Calculated properties

1. NdPaO4 [I41/amd]: r²SCAN clamped-ion dielectric permittivity ε(∞) 5.12, lowest zone-centre optical mode frequency 95 cm-1, maximum phonon frequency ω_max at Γ (with NAC) 638 cm-1, mean polar phonon frequency 239 cm-1
2. rhombohedral sodium tantalum oxide [R3̄]: r²SCAN clamped-ion dielectric permittivity ε(∞) 3.50, lowest zone-centre optical mode frequency 117 cm-1, maximum phonon frequency ω_max at Γ (with NAC) 807 cm-1, lowest IR-active phonon frequency 169 cm-1, zero-frequency birefringence 1.37
3. monoclinic HgNiS₂ [P2₁/c]: r²SCAN clamped-ion dielectric permittivity ε(∞) 14.14
4. beta-NaFeO2-type lithium indium sulfide: r²SCAN clamped-ion dielectric permittivity ε(∞) 4.59, lowest zone-centre optical mode frequency 56 cm-1, maximum phonon frequency ω_max at Γ (with NAC) 410 cm-1, mean polar phonon frequency 219 cm-1